First-principles data

RPA+ on r²SCAN's orbitals predicts that Ar(i) migration in wurtzite GaN (q=0) (remark: this method missed its lab check) has a migration barrier in the (0 0 1) plane of 1.15 eV.